CaBiO3 (space group C2/c) was studied in r2SCAN meta-GGA (remark: has imaginary modes; without LO-TO splitting), where its maximum zone-center phonon frequency (no LO-TO splitting) equals 574 cm^-1.
Within PET-MAD-S 1.6 (machine-learned potential), CsAlSbH (space group R3m) (remark: without LO-TO splitting) is found to have a maximum zone-center phonon frequency (no LO-TO splitting) of 1610 cm^-1.
Within r2SCAN+rVV10, Ca4Sb2Te (space group I-42d) (remark: without LO-TO splitting) is found to have a maximum zone-center phonon frequency (no LO-TO splitting) of 216 cm^-1.
CsSiS3 (space group P-1) (on the lattice of CsSiSe3) was studied in HSE06 hybrid DFT (remark: without LO-TO splitting), where its maximum zone-center phonon frequency (no LO-TO splitting) equals 661 cm^-1.
Within DFT (PBEsol), TiPd7 (space group I4/mmm) (+2.4% biaxial strain in the (100) plane, other dimensions held) (remark: without LO-TO splitting) is found to have a maximum zone-center phonon frequency (no LO-TO splitting) of 204 cm^-1.
Within r2SCAN meta-GGA, Mg2ZnSb2 (space group P3m1) (remark: without LO-TO splitting) is found to have a maximum zone-center phonon frequency (no LO-TO splitting) of 275 cm^-1.
Within r2SCAN+rVV10, La2Cl5 (space group P21/m) (remark: without LO-TO splitting) is found to have a maximum zone-center phonon frequency (no LO-TO splitting) of 245 cm^-1.
HfTiGe2O8 (space group I-4) (at 8 GPa) was studied in r2SCAN meta-GGA (remark: without LO-TO splitting), where its maximum zone-center phonon frequency (no LO-TO splitting) equals 835 cm^-1.
Fr2KAlCl6 (space group Fm-3m) was studied in PET-MAD-S 1.6 (machine-learned potential) (remark: without LO-TO splitting), where its maximum zone-center phonon frequency (no LO-TO splitting) equals 327 cm^-1.
B6NP5 (space group Pmm2) was studied in GFN1-xTB (tight binding) (remark: without LO-TO splitting), where its maximum zone-center phonon frequency (no LO-TO splitting) equals 859 cm^-1.
magnesium molybdate (space group C2/c) was studied in r2SCAN+rVV10 (remark: without LO-TO splitting), where its maximum zone-center phonon frequency (no LO-TO splitting) equals 937 cm^-1.
Within r2SCAN meta-GGA, Ba3Bi2O7 (space group I4/mmm) (remark: has imaginary modes; without LO-TO splitting) is found to have a maximum zone-center phonon frequency (no LO-TO splitting) of 487 cm^-1.
MoRu4Al3 (space group P4/mmm) was studied in PET-OMAD-S (machine-learned potential) (remark: without LO-TO splitting), where its maximum zone-center phonon frequency (no LO-TO splitting) equals 371 cm^-1.
C14H10CoN8O2 (space group C2/m) was studied in r2SCAN+rVV10 (remark: has imaginary modes; without LO-TO splitting), where its maximum zone-center phonon frequency (no LO-TO splitting) equals 3255 cm^-1.
Within HSE06 hybrid DFT, IrRhCdGa (space group F-43m) (remark: without LO-TO splitting) is found to have a maximum zone-center phonon frequency (no LO-TO splitting) of 212 cm^-1.
Within r2SCAN meta-GGA, NaVO2F2 (space group P21) (remark: without LO-TO splitting) is found to have a maximum zone-center phonon frequency (no LO-TO splitting) of 1074 cm^-1.